crystal & symmetry & case & functional & remark & top optical phonon [cm-1] \\
\hline
Co3PtNi2 & I41/amd & - & r2SCAN meta-GGA & without LO-TO splitting & 274 \\
calcium copper oxide (Ca2Cu3O5) & Cmmm & - & r2SCAN meta-GGA & without LO-TO splitting & 625 \\
hafnium zirconium titanium sulfide (HfZrTiS6) & Cm & +2.4% [010] uniaxial strain & rVV10 & without LO-TO splitting & 331 \\
GeNb3S6 & P6_3/mcm & - & r2SCAN meta-GGA & without LO-TO splitting & 395 \\